Computed values

tetragonal AgLaPb2 in P4/nmm, no. 129, lattice parameters set to LaAgSb2 values | PBEsol+SOC | theoretical VBM–CBM gap: 0.0 eV
Ra2IBrF2 in P21/m | DFT-r2SCAN | off-diagonal share of the lattice thermal conductivity at 300 K from r2SCAN Boltzmann transport: 13 % | lattice thermal conductivity anisotropy ratio κ_max/κ_min at 300 K (BTE, r2SCAN): 1.88 | 300 K lattice thermal conductivity (LTC) in the lowest-κ direction from r2SCAN Boltzmann transport calculations: 0.65 W m-1 K-1 | mean fractional phonon linewidth at T = 300 K from r²SCAN Boltzmann transport calculations: 3.2 % | lattice thermal conductivity along the most conductive direction at 300 K (BTE, r2SCAN): 1.22 W m-1 K-1 | Λ_50 at 300 K (phonon BTE, r2SCAN): 10.0 nm
C15 V2Zr in Fd-3m, no. 227 | DFT-PBEsol | net magnetization: 0.0 μB/atom
Rb2PtI6 in Fm-3m | DFT-PBEsol | Hill-averaged shear modulus G_H: 5.71 GPa | VRH-averaged elastic modulus E: 14.91 GPa | single-crystal elastic constant C11: 17.54 GPa | single-crystal elastic constant C12: 10.36 GPa | single-crystal elastic constant C44: 7.79 GPa | ν (Hill average): 0.305
monoclinic GaMo2O6 in Pc, no. 7 | r²SCAN+U | theoretical VBM–CBM gap: 1.0 eV
orthorhombic BiNaO6Ti2 in Amm2, no. 38 | r²SCAN+rVV10 | E_f: -2.7 eV/atom
cubic BiK3 in Fm-3m, no. 225, lattice parameters set to K3Sb values | HSE06@PBE | theoretical smallest direct gap: 0.910 eV
cubic CoFe2Ga in F-43m, no. 216 | DFT-r2SCAN | G: 58 GPa | elastic modulus: 156 GPa
rhombohedral GeI2Y2 in R-3m, no. 166, 2D slab, 3 ML | r²SCAN+rVV10 | cleavage energy: 0.2 J/m2
rhombohedral MgO6Ti2Zn in R3, no. 146, wavelength: 1550 | at 1550 nm, r²SCAN carried to HSE06's gap by Miller's rule | highest phase-matchable effective SHG coefficient at 1550 nm: 2.18 pm/V | nonlinear optical figure of merit d²/n³ for phase matching at 1550 nm: 0.48 pm²/V² | powder d_eff (λ = 1550 nm): 7.24 pm/V | second-order nonlinear coefficient d at 1550 nm for identically polarised fields, maximised over direction: 15.63 pm/V
2H epsilon-GaSe, 2D slab, 2 ML | PBE+D3(BJ) | cleavage energy: 0.3 J/m2
monoclinic Br3ClGe2 in P2_1, no. 4 | DFT-HSE06 | theoretical smallest direct gap: 2.61 eV
hexagonal HfN2Ta in P-6m2, no. 187 | DFT-r2SCAN (remark: without LO-TO splitting) | highest optical phonon frequency at Γ: 655 cm^-1
hexagonal C2N2Nb3V in P-6m2, no. 187 | PET-MAD-S 1.6 (machine-learned potential) | Hill-averaged shear modulus G_H: 85.66 GPa | VRH-averaged elastic modulus E: 227.5 GPa | single-crystal elastic constant C11: 325.0 GPa | single-crystal elastic constant C12: 227.7 GPa | single-crystal elastic constant C13: 81.60 GPa | single-crystal elastic constant C33: 560.5 GPa
L12 Ni3Pd, (111)-oriented surface, 8.4 Å slab | WC | theoretical VBM–CBM gap: 0.0 eV
cubic CoSe2 | DFT-PBE | net magnetization: 0.3 μB/atom
monoclinic AgNaO6Os2 in C2/c, no. 15 | DFT-r2SCAN | volumetric mass density: 7.68 g/cm^3 | cohesive energy of the solid: 4.81 eV/atom | total density of states (TDOS) at E_F: 0.044 per eV per atom
tetragonal Ge2NdNi2 in I4/mmm, no. 139, (103)-oriented surface | learned potential, on a structure that it relaxed and DFT didn't | MLIP adsorption energy E_ads of H at the MLIP-relaxed geometry: -0.12 eV | MLIP adsorption energy E_ads of N at the MLIP-relaxed geometry: -0.22 eV | ΔE_ads(H*) − ΔE_ads(N*) (MLFF energies, MLFF-optimised structures): 0.10 eV
CaCdMg10 in P6/mmm | DFT (LDA) | atomic volume: 24 Å^3/atom
cubic B3Ca4KN6 in Im-3m, no. 229 | a learned potential, harmonic, on a structure that the potential relaxed and DFT didn't | frequency of the softest zone-centre optic mode with a machine-learning interatomic potential (negative when imaginary): -133 cm^-1 | highest Γ-point phonon frequency without LO-TO splitting (machine-learning potential): 1785 cm^-1 | lowest vibrational wavenumber among modes that double the unit cell (machine-learned force field, negative when imaginary): -149 cm^-1 | wavenumber of the largest imaginary mode from a machine-learned force field (written as negative, 0 if absent): -149 cm^-1 | highest phonon frequency from a machine-learned interatomic potential: 1846 cm^-1
D019 Ni3Zr | DFT-PBE | theoretical VBM–CBM gap: 0.0 eV
tetragonal AsKMg in P4/nmm, no. 129 | DFT-r2SCAN | lattice thermal conductivity along the c axis at 300 K (BTE, r2SCAN): 1.88 W m-1 K-1
monoclinic GaTe, 2D slab, 1-layer slab | PBE+D3(BJ) | cleavage energy: 0.3 J/m2
tetragonal Ga2PSb in P-4m2, no. 115 | DFT-HSE06 | atomic volume: 24 Å^3/atom
cubic perovskite AlLaO3 | DFT-PBE | E_f: -3.3 eV/atom; vs experiment: AlLaO3 (perovskite, R-3c): formation enthalpy = -1801.6 kJ/mol, or -3.7345 eV/atom (298 K)
HfTiC in R3m | DFT-PBEsol | bulk resistivity at room temperature: 26 μΩ·cm
trigonal CdPbSeTe in P3m1, no. 156 | HSE06@PBE | theoretical VBM–CBM gap: 0.8 eV
tetragonal As2GaIn3Sb2 in P-4m2, no. 115 | DFT-PBEsol | atomic volume: 30 Å^3/atom
anti-rutile NTi2, +1.6% [110] uniaxial strain | DFT-PBEsol | bulk resistivity at room temperature: 23 μΩ·cm
orthorhombic CuRb2S4V in Fddd, no. 70 | r²SCAN+rVV10 (remark: without LO-TO splitting) | highest optical phonon frequency at Γ: 488 cm^-1
KPt5Si3 in Cmcm | DFT-r2SCAN | E_f: -0.7 eV/atom
hcp Au in P63/mmc | DFT-PBE | lowest zone-centre optic mode frequency (negative when imaginary): 40.42 cm^-1